Computed values

1. BiAg5F8 (No. 119), hole carriers: HSE06 + spin-orbit coupling 900 K Seebeck coefficient when doped to 1e+18 carriers per cubic centimeter 813 uV/K, 900 K Seebeck coefficient when doped to 1e+19 carriers per cubic centimeter 615 uV/K, 900 K Seebeck coefficient when doped to 1e+20 carriers per cubic centimeter 417 uV/K, 900 K Seebeck coefficient when doped to 1e+21 carriers per cubic centimeter 220 uV/K
2. Zr3N4 (No. 166): PBEsol lowest optical-branch frequency at the BZ center (negative for an imaginary mode) 89.31 1/cm, average κ_L at room temperature 8.574 W m⁻¹ K⁻¹, phonon thermal conductivity κ_ph in the plane normal to c at room temperature 9.156 W m⁻¹ K⁻¹, orientation-averaged phonon thermal conductivity at room temperature for isotopically pure material 8.678 W m⁻¹ K⁻¹
3. Ni3Pt4 (R3): r2SCAN magnetisation μ_0M 0.51 T, degree of spin polarisation at the Fermi energy -63 %
4. CePb3Na2Se6 (No. 12): r²SCAN+rVV10 shifted to the HSE06 gap calculated absorption onset relative to the band gap 0.47 eV, direct absorption edge (α = 10 μm⁻¹) 2.07 eV, α_dir(589 nm) 13 per μm, η_max of an ideal 0.5 μm thick solar cell (direct transitions only) 19.0 %
5. ordered Zn1.5Cd0.5InPN4 (No. 1): vdW-DF-cx (remark: doubtful: it includes the strain energy of another functional's geometry) E_f -0.46 eV/atom
6. La2H2I3Cl (P3m1): r²SCAN+rVV10 avg. Bader charge (La) 1.87 e, avg. Bader charge (H) -0.61 e, avg. Bader charge (I) -0.59 e, avg. Bader charge (Cl) -0.73 e
7. RhAs/GaN(10-10) stack: r2SCAN interfacial energy per unit area (γ_int) 1.74 J/m2
8. SnTe3O8 (No. 206), Er substitutional on Te: r²SCAN with HSE06 band edges (remark: further charges may be stable) zero-phonon line (ZPL) for electron capture at q = 0 3.19 eV, Franck–Condon relaxation energy on electron trapping by the 0 charge state 1.42 eV, avg. phonon energy (e⁻ capture at q = 0) 41 meV, Huang–Rhys factor (lower bound) for electron capture in the 0 charge state 34.5, classical barrier for nonradiative electron capture in the 0 charge state 0.55 eV, peak emission energy E_em for electron capture at charge 0 (if radiative) 1.77 eV
9. Al5La3S12 (No. 230): r2SCAN non-SOC r2SCAN band gap 2.44 eV
10. Al4C2SeS (I-4), Ho on Al's site: HSE06 (remark: 4f levels left out) donor level (0/1+) above E_v 0.63 eV, donor level (0/1+) below E_c 1.65 eV
11. Bi4GeSe7 (No. 164): r²SCAN + spin-orbit coupling (remark: The undoped crystal's own electrons and holes change the coefficient by 10 μV/K or more up to 10¹⁸ per cm³ at 300 K, up to 10¹⁹ at 600 K and up to 10²⁰ at 900 K, and the second set's often at heavier doping and lower temperature too. Those values, of which some even have their sign reversed, hang on the gap, and on giving electrons and holes the same relaxation time. r2SCAN usually makes a gap too narrow. HSE06 gives these bands a gap of 0.23 eV) intrinsic S at room temperature -74 uV/K
12. Mo2O11P2 (No. 62), Ta substitutional on Mo, crystallographic site 4c, frac. coords. [0.25, 0.25, 0.48]: r²SCAN with HSE06 band edges (remark: further charges may be stable) no. of unpaired e⁻ (charge +2) 1, no. of unpaired e⁻ (charge 0) 1, no. of unpaired e⁻ (charge -1) 0.00